We ran LDA on rhombohedral Zr-Ir-Ru compound Zr2IrRu3 (R-3m) and found that its calculated band gap is 0.00 eV.
When Cs2RhCl5 (P4/mmm) is calculated with HSE06 (remark: doubtful), the calculated band gap is 1.15 eV.